DFT results

Compound  Method  Hole mass (harmonic mean over directions) [m_e]  expt.
zinc-blende ZnTe  PBEsol+D3(BJ)  0.193  hole mass = 0.65 m_e (zincblende)